r2SCAN+rVV10 predicts that FrCmCl4 (P-1) (300 K) has a cubic anharmonic force as a percentage of the harmonic force at classical thermal displacements of 24, a percent of heat-carrying phonon scattering due to four-phonon processes of 14 and a tunnelling contribution as a percentage of thermal conductivity of 19.

r2SCAN+rVV10 gives Sr2BaS3 (Immm) (600 K) a cubic anharmonic force as a percentage of the harmonic force at classical thermal displacements of 25, a percent of heat-carrying phonon scattering due to four-phonon processes of 12 and a tunnelling contribution as a percentage of thermal conductivity of 5.

DFT (r2SCAN) gives AlCoCuSe4 (P4_122) (300 K) a cubic anharmonic force as a percentage of the harmonic force at classical thermal displacements of 20, a percent of heat-carrying phonon scattering due to four-phonon processes of 6 and a tunnelling contribution as a percentage of thermal conductivity of 4.

r2SCAN+U gives Cu2NiSnO4 (P2/m) (at 600 K) a cubic anharmonic force as a percentage of the harmonic force at classical thermal displacements of 24, a percent of heat-carrying phonon scattering due to four-phonon processes of 24 and a tunnelling contribution as a percentage of thermal conductivity of 3.

DFT (r2SCAN) predicts that Mg2NF (I41/amd) (at 600 K) has a cubic anharmonic force as a percentage of the harmonic force at classical thermal displacements of 20, a percent of heat-carrying phonon scattering due to four-phonon processes of 24 and a tunnelling contribution as a percentage of thermal conductivity of 11.

DFT (r2SCAN) predicts that calcite-type YbBO3 (600 K) has a cubic anharmonic force as a percentage of the harmonic force at classical thermal displacements of 20, a percent of heat-carrying phonon scattering due to four-phonon processes of 11 and a tunnelling contribution as a percentage of thermal conductivity of 13.

DFT (r2SCAN) predicts that CuY2RbS4 (Cmcm) (300 K) has a cubic anharmonic force as a percentage of the harmonic force at classical thermal displacements of 20, a percent of heat-carrying phonon scattering due to four-phonon processes of 12 and a tunnelling contribution as a percentage of thermal conductivity of 5.

DFT (r2SCAN) predicts that Na3MgC2O6Cl (Fd-3) (300 K) has a cubic anharmonic force as a percentage of the harmonic force at classical thermal displacements of 14 and a tunnelling contribution as a percentage of thermal conductivity of 41.